Compound, Symmetry, Functional, Result
CsBiS2, R-3m, r2SCAN, "unit-cell volume (hexagonal axes, 12 atoms) 368.8 Å³"
thallium astatide (TlAt), Fm-3m, PBEsol, cell volume 340.5 Å³; number of atoms in the cell 8
YNi2SiP, Fmm2, HSE06, volume of the conventional unit cell (Z = 4) 284.3 Å³
Cr4Sn3AsP8O32, Cm, r2SCAN+U, volume of the conventional unit cell (96 atoms) 1154 Å³; volume per atom 12.02 Å³
Mg2SbN3, P42/mnm, r2SCANh, conventional cell volume (24 atoms) 335.3 Å³
Pt4Cu15Au, P4/mmm, r2SCAN, unit cell volume 251.8 Å³; number of atoms in the cell 20; volume per atom 12.59 Å³
Zr2SSe2Te, Cm, rVV10, unit cell volume 325.4 Å³; number of formula units Z 2; volume per atom 27.12 Å³
Ga2TeSe2, I41md, r2SCAN+rVV10, unit cell volume 565.4 Å³; number of atoms in the cell 20
Pd6BiSb3Se4, Cm, RPBE, volume of the conventional unit cell (28 atoms) 630.3 Å³
Rh2FeSn, I4/mmm, PBE, conventional cell volume 121.9 Å³; number of atoms in the cell 8
lithium iodide (LiI), P63/mmc, r2SCAN+rVV10, unit cell volume 105.6 Å³; number of formula units Z 2
YZrCu, C2/m, r2SCAN, conventional cell volume (Z = 4) 262.9 Å³; volume per atom 21.91 Å³